C8H12CdN6O4S2 [No. 14]; r2SCAN+rVV10; closest O–H contact distance: 0.98 Å; closest N–H contact distance: 1.01 Å; closest C–N contact distance: 1.16 Å; minimum C–C interatomic distance: 1.40 Å; closest C–S contact distance: 1.73 Å; closest Cd–N contact distance: 2.32 Å
Na2HgO2 [I4/mmm], at 600 K; r2SCAN meta-GGA; frequency below which phonons contribute 50% of κ_L: 56 cm-1; frequency below which phonons contribute 90% of κ_L: 193 cm-1
Sr2CuAu4Al3 [No. 115]; r2SCAN meta-GGA; mean atoms-in-molecules (AIM) charge on Sr: 1.43 e; mean atoms-in-molecules (AIM) charge on Cu: 0.03 e; mean atoms-in-molecules (AIM) charge on Au: -1.90 e; mean atoms-in-molecules (AIM) charge on Al: 1.57 e
Y4PSe2S [P2/m]; HSE06 hybrid DFT; DOS within ~0.4 eV of E_F: 0.311 states/eV per atom
ZnNi2Sb [Fm-3m]; SevenNet-0 (machine-learned potential); enthalpy of formation: -0.11 eV per atom
Na3RhTi2S6 [No. 12]; r2SCAN meta-GGA; E_hull: 30 meV atom⁻¹; energy of cohesion: 4.33 eV per atom; crystal density: 3.51 g/cc
ErCuGe(0001) [No. 186], top layer Cu, then Ge and, on the other side, top layer Er, then Ge; r2SCAN meta-GGA; averaged surface energy E_surf: 1.72 J/m^2; isotropic part of the mean tensile surface stress: 1.3 N/m
Cd3Zn2Se3Te2 [Cm], -1.5% uniaxial strain along [100]; evGW0@r2SCAN; calculated minimum direct energy gap: 1.617 eV
CsCuSeBr6 [C2]; r2SCAN+rVV10; V/N: 34.4 Å³/atom
Li3LaSb2 [No. 164]; LC-ωPBE; V/N: 22.6 Å³/atom
Sr3Ca3V4O14 [Cmmm]; BEEF-vdW; DOS within ~0.4 eV of E_F: 0.320 states/eV per atom
MoMnIrSi [No. 216]; r2SCAN + spin-orbit coupling; orbital magnetic moment of molybdenum with spins along the a axis: 0.031 Bohr magnetons; orbital magnetic moment of manganese with spins along the a axis: 0.047 Bohr magnetons; orbital magnetic moment of iridium with spins along the a axis: -0.020 Bohr magnetons
Th3C4Sb [No. 121]; r2SCAN+rVV10; V/N: 20.2 Å³/atom
InScO3 [No. 194]; PET-OMAD-S (machine-learned potential); bulk modulus B_0: 159 GPa
SrPt3Sn2 [P6/mmm]; r2SCAN meta-GGA; interband ε_2 at 0.5 eV: 35; interband ε_2 at 0.75 eV: 39; interband ε_2 at 1 eV: 25; interband ε_2 at 1.25 eV: 25; interband ε_2 at 1.5 eV: 15; interband ε_2 at 2 eV: 12
Cs4PaU3O12 [Im-3m]; r2SCAN+U; E_hull: 1 meV atom⁻¹; crystal density: 8.13 g/cc
ScPd2Si [No. 62]; r2SCAN meta-GGA; closest Pd–Si contact distance: 2.43 Å; closest Sc–Si contact distance: 2.81 Å
Cu2GaBS4 [No. 82]; r2SCANh; total magnetic moment per atom: 0.00 μB per atom
Y3C2 [R-3m], (11-20) surface, 7.2 Å film; r2SCAN meta-GGA; surface energy γ: 1.47 J/m^2
CoSn2V3(PO4)6 [No. 1]; r2SCAN+U; E_hull: 76 meV atom⁻¹; crystal density: 3.71 g/cc; DFT+SOC formation energy: -2.316 eV per atom
Ac3SnSe2 [No. 15]; r2SCAN+rVV10; bulk modulus B_0: 58 GPa
Ba3CaTe4 [No. 65], +2% biaxial strain in the (001) plane, other dimensions held; DFT (PBEsol); lowest zone-centre optic mode frequency (negative when imaginary): 42.37 cm-1; average electronic part of the relative permittivity: 6.298; mean long-wavelength refractive index: 2.510
Ca3MgCuSe5 [No. 44]; PBEsol+DMFT; maximum long-time d-shell magnetic moment in the paramagnetic phase: 0.043 Bohr magnetons; max. instantaneous d moment: 0.406 Bohr magnetons; effective mass enhancement: 1.012
La6WO12 [No. 148], Gd(La); r2SCAN with HSE06 band edges (remark: further charges may be stable; 4f levels left out); (2+/1+) CTL below the CBM: 3.82 eV; (1+/0) CTL below the CBM: 3.67 eV
AgNbO3 (silver niobate) [No. 221]; r2SCAN meta-GGA; mean atoms-in-molecules (AIM) charge on Ag: 0.74 e; mean atoms-in-molecules (AIM) charge on Nb: 2.92 e; mean atoms-in-molecules (AIM) charge on O: -1.22 e
Sc4In2CN [No. 164]; PET-MAD-S 1.6 (machine-learned potential); enthalpy of formation: -1.03 eV per atom
diamond-cubic silicon, diffusion of interstitial sulfur, q = 0; RPA+ on r2SCAN's orbitals (remark: r2SCAN's gap at that k-point is only 0.40 eV in one structure, and the RPA is unsure at small gaps); activation energy for 3D migration: 1.52 eV
TlCrSnS4 [No. 6]; r2SCAN+rVV10; E_hull: 0.0 meV atom⁻¹; energy of cohesion: 3.86 eV per atom; crystal density: 4.93 g/cc; DFT+SOC formation energy: -0.707 eV per atom
K2LiSbI6 [No. 146]; r2SCAN+rVV10; E_hull: 41 meV atom⁻¹; energy of cohesion: 2.56 eV per atom; crystal density: 4.06 g/cc; DFT+SOC formation energy: -1.051 eV per atom
Cu2AgAl2 [No. 127]; r2SCAN meta-GGA; optical dielectric constant (real part, 633 nm): -22; ε_2 at 633 nm: 41
Bi8Ge3O18(102) [No. 1]; r2SCAN meta-GGA (remark: perhaps lowered by a distortion); surface energy γ: 0.38 J/m^2
Nb8Co [No. 139]; PET-OMat-S (machine-learned potential); bulk modulus B_0: 178 GPa